Simulation summary

compound  symmetry  theory  mean linear thermal expansion at 300 K by r2SCAN [10⁻⁶/K]  mean linear thermal expansion from 300 to 1000 K by r2SCAN [10⁻⁶/K]  mean Grüneisen parameter at 300 K by r2SCAN  thermal pressure coefficient at 300 K by r2SCAN [MPa/K]
Sc5GeS5  C2/m  r²SCAN, quasi-harmonic to first order  11.4  12.4  1.47  2.77